DFT results

GaCuLa₂ (Pmmn) by r²SCAN => C44 4.0 GPa, C55 28.4 GPa, C66 41.4 GPa
Ba6AuN (P-31m) by r2SCAN+rVV10 => magnetic moment per atom 0.2 μB/atom
Sc4Pd5Cu (P4/mmm) by r²SCAN => Re εr at 633 nm wavelength -3.4, optical dielectric constant (imaginary part, 633 nm) 9.3
Sc₃CuO₆ (R3̄) by r²SCAN => ΔEf -3.0 eV atom⁻¹
LaNiC2 (Amm2) by r²SCAN => superconducting transition temperature for μ* = 0.10 13 K, superconducting transition temperature for μ* = 0.16 7.5 K
CuF3 (C2/m), -2.4% biaxial strain in the (001) plane by PET-OMat-S+D3(BJ) (machine-learned potential) => wavenumber of the lowest-lying optical phonon at the Brillouin zone centre (negative if imaginary) 153.1 1/cm
zinc blende gallium phosphide, complex formed by a S dopant on a P site and a P vacancy by r²SCAN (remark: the host may rearrange around S_P–v_P(0); S_P–v_P can rearrange into a lower defect) => metastable (0/1+) thermodynamic transition level above the valence band edge 0.44 eV
InAuI₄ (I4̄) by r2SCAN+rVV10 => electron DOS effective mass 0.37 mₑ, electron effective density of states (Nc) at 300 K 5.7e+18 cm⁻³, energy separation to the next conduction band 1.19 eV, effective mass (holes) 1.3 mₑ, density-of-states mass md* for holes 2.7 mₑ, Nv at 300 K 1.1e+20 cm⁻³